DFT results

HfZrTiTeSe<sub>5</sub> (P1) by DFT (LDA) → volume of the conventional unit cell (Z = 1) 210.6 Å³
Y<sub>3</sub>Ni<sub>4</sub>Zn<sub>2</sub> (C2/m) by DFT-HSE06 → volume of the conventional unit cell 310.7 Å³, number of atoms in the cell 18
LiTl2NbS4 (Fddd) by r2SCAN+rVV10 → unit cell volume 1695 Å³, number of atoms in the cell 64
Na<sub>3</sub>PbTe (R-3m) by r2SCAN+rVV10 → cell volume V (hexagonal axes, Z = 6) 940.8 Å³
ZnIn<sub>2</sub>GeAs<sub>4</sub> (I-42m) by DFT-PBEsol → cell volume V (Z = 2) 404.5 Å³, volume per atom 25.28 Å³
Nd<sub>5</sub>Bi<sub>3</sub> (P6<sub>3</sub>/mcm) by r2SCAN+rVV10 → cell volume 505.8 Å³, number of atoms in the cell 16
Al<sub>3</sub>PSb<sub>2</sub> (Imm2) by MACE-MPA-0 (machine-learned potential) → volume of the conventional unit cell (Z = 2) 314.6 Å³
Ba2LaBiO6 (C2/m) by MACE-MPA-0 (machine-learned potential) → volume of the unit cell 351.6 Å³, number of atoms in the cell 20
Bi<sub>2</sub>MnO<sub>3</sub>F<sub>3</sub> (P2<sub>1</sub>) by r2SCAN+rVV10 → volume of the unit cell (18 atoms) 239.4 Å³, volume per atom 13.30 Å³
Ta<sub>2</sub>WVC<sub>4</sub> (Cmmm) by DFT-PBEsol → conventional cell volume (16 atoms) 164.6 Å³
ZrCoBi (F-43m) by DFT-PBE → cell volume (Z = 4) 240.2 Å³
3R-LaCuO<sub>2</sub> by rev-vdW-DF2 → volume of the conventional unit cell (hexagonal axes, 12 atoms) 221.2 Å³
Si<sub>2</sub>C<sub>3</sub> (I-4m2) by MEAM (force field) → cell volume (Z = 4) 181.4 Å³
TaNbCo<sub>6</sub> (P4/mmm) by DFT-r2SCAN → cell volume 93.42 Å³, number of formula units Z 1, volume per atom 11.68 Å³
TiTa2Al9 (Fmmm) by EAM (force field) → unit-cell volume (48 atoms) 831.7 Å³, volume per atom 17.33 Å³
SnCd4SeTe4 (Fmmm) by DFT-r2SCAN → cell volume V 1114 Å³, number of formula units Z 4